First-principles data

cubic perovskite AlLaO<sub>3</sub> by RPBE+D3 => cell volume 55.30 Å³, number of formula units Z 1
trigonal Cd<sub>2</sub>STe [P3m1, no. 156] by PET-OMat-S (machine-learned potential) => unit cell volume 124.2 Å³, number of formula units Z 1
B1 TeY by r2SCAN+rVV10 => unit cell volume (8 atoms) 232.0 Å³, volume per atom 29.00 Å³
monoclinic ordered Cd<sub>0.2</sub>Zn<sub>0.8</sub>Se<sub>0.6</sub>Te<sub>0.4</sub> [Cm, no. 8] by r²SCAN => volume of the unit cell 521.3 Å³, number of atoms in the cell 20
La8Ge5I [I-4] by r²SCAN => unit cell volume (28 atoms) 837.8 Å³, volume per atom 29.92 Å³
Ni3Sn-type AlLa<sub>3</sub> [P6<sub>3</sub>/mmc, no. 194] by r2SCAN+SOC => volume of the unit cell 247.6 Å³, number of atoms in the cell 8
W2RuNi [I4/mmm] by MACE-MPA-0 (machine-learned potential) => unit-cell volume 113.3 Å³, number of atoms in the cell 8, volume per atom 14.16 Å³
tetragonal ordered Ba<sub>0.5</sub>Ca<sub>0.5</sub>ZrO<sub>3</sub> [P4/mmm, no. 123] by PBE => volume of the unit cell (10 atoms) 146.8 Å³, volume per atom 14.68 Å³
HfPd5 [P2/m] by PBEsol => conventional cell volume (Z = 1) 91.35 Å³
rhombohedral Cu<sub>2</sub>F<sub>3</sub>O [R-3, no. 148] by r²SCAN => unit cell volume (hexagonal axes, Z = 6) 384.5 Å³
NiCr3O6 [R-3m] by r2SCAN+U => unit cell volume (hexagonal axes) 315.6 Å³, number of formula units Z 3
orthorhombic AsGa [Cmcm, no. 63] by GFN1-xTB (tight binding) (remark: doubtful) => unit cell volume (Z = 12) 491.4 Å³
orthorhombic MnV<sub>11</sub> [Immm, no. 71] by PBEsol => conventional cell volume (Z = 2) 303.7 Å³, volume per atom 12.65 Å³
triclinic Cl<sub>2</sub>F<sub>6</sub>O<sub>2</sub>Sb [P-1, no. 2] by r2SCAN+rVV10 => cell volume 354.6 Å³, number of formula units Z 2
K3AgCu2Br8 [P-3m1] by r2SCAN+rVV10 => unit-cell volume (14 atoms) 424.6 Å³
rhombohedral InS<sub>2</sub>Sb [R-3m, no. 166] by r2SCAN+rVV10 => volume of the conventional unit cell (hexagonal axes, 12 atoms) 295.1 Å³
skutterudite IrSb<sub>3</sub> by r²SCAN => volume of the conventional unit cell 811.3 Å³, number of formula units Z 8, volume per atom 25.35 Å³
beta-LiPb [Pm-3m] by PBE => cell volume (2 atoms) 45.29 Å³
GdS [Fm-3m] by r²SCAN => cell volume (Z = 4) 174.6 Å³, volume per atom 21.83 Å³
diamond-cubic Ge [Fd-3m] by PET-OMAD-S (machine-learned potential) => unit cell volume 182.4 Å³, number of atoms in the cell 8
trigonal MoO<sub>3</sub> [P31m, no. 157] by PBEsol => unit cell volume 182.5 Å³, number of formula units Z 3
tetragonal Cu<sub>2</sub>S<sub>4</sub>SnZn [I-42m, no. 121] by BEEF-vdW => conventional cell volume 334.0 Å³, number of formula units Z 2
Tb2BeS4 [Pm] by r2SCAN+rVV10 => unit cell volume 159.4 Å³, number of atoms in the cell 7
tetragonal AgGeLiO<sub>2</sub> [P4<sub>2</sub>/mnm, no. 136] by r²SCAN => unit cell volume (20 atoms) 316.6 Å³